Computed values

* orthorhombic BeSiN2: a learned potential, Reuss's bound at 300 K, on a structure that the potential relaxed and DFT didn't KR (300 K, MLIP) 230.2 GPa
* Ga5Mn13Cu6Te24 (C222, no. 21): a learned potential, Reuss's bound at 300 K, on a structure that the potential relaxed and DFT didn't KR (300 K, MLIP) 46.7 GPa
* Ba4Hf3O10 (I4/mmm): a learned potential, Reuss's bound at 300 K, on a structure that the potential relaxed and DFT didn't KR (300 K, MLIP) 143.1 GPa